PET-OMat-S (machine-learned potential) predicts that tetragonal HfTa₂Cu (P4/mmm) has a volume of the conventional unit cell (4 atoms) of 70.74 Å³ and a volume per atom of 17.69 Å³.

r²SCAN gives rhombohedral Ti₄Ge₂N₃ (R-3m) a volume of the conventional unit cell (hexagonal axes, 27 atoms) of 322.1 Å³ and a volume per atom of 11.93 Å³.

PET-OMat-S (machine-learned potential) gives CaCdP (C2/m) a volume of the conventional unit cell (12 atoms) of 295.9 Å³.

SevenNet-l3i5 (machine-learned potential) predicts that monoclinic PbBe₂ZnSe₄ (Pm) has a volume of the conventional unit cell (Z = 1) of 187.5 Å³.

r²SCAN predicts that cubic TaFe₄Zn (F-43m) (remark: doubtful) has a volume of the conventional unit cell of 305.5 Å³, a number of formula units Z of 4 and a volume per atom of 12.73 Å³.

r²SCAN predicts that Ca2RhPt3 (R-3m) has a volume of the conventional unit cell (hexagonal axes, 18 atoms) of 330.0 Å³.

HSE gives Sr2TmTaO6 (P21/c) a volume of the conventional unit cell (20 atoms) of 275.8 Å³.

N12 predicts that tetragonal ordered Zr₀.₅Ti₀.₅Au₄ (P4/m) has a volume of the conventional unit cell of 173.1 Å³, a number of atoms in the cell of 10 and a volume per atom of 17.31 Å³.

N12 gives OsGa3 (P42/mnm) a volume of the conventional unit cell of 278.8 Å³ and a number of formula units Z of 4.

r²SCAN gives Ti4V4Fe15Si9 (R3m) a volume of the conventional unit cell (hexagonal axes) of 1060 Å³ and a number of formula units Z of 3.

r²SCAN gives tetragonal LaBiO₂Te (I4mm) a volume of the conventional unit cell (10 atoms) of 213.3 Å³ and a volume per atom of 21.33 Å³.

GGA-PBEsol predicts that ZnHgS2 (P-4m2) has a volume of the conventional unit cell of 88.34 Å³ and a number of formula units Z of 1.

GGA-PBEsol gives cubic Ba₄Te₃Se (Pm-3m) a volume of the conventional unit cell of 323.2 Å³ and a number of formula units Z of 1.

GFN1-xTB (tight binding) gives cubic C (Fd-3m) a volume of the conventional unit cell of 44.53 Å³ and a number of atoms in the cell of 8.

r²SCAN predicts that orthorhombic ordered Sn₀.₅Si₀.₅O₂ (Cmmm) has a volume of the conventional unit cell (12 atoms) of 118.6 Å³.

rev-vdW-DF2 gives rhombohedral Al₄C₂Ge (R3m) a volume of the conventional unit cell (hexagonal axes, 21 atoms) of 307.4 Å³ and a volume per atom of 14.64 Å³.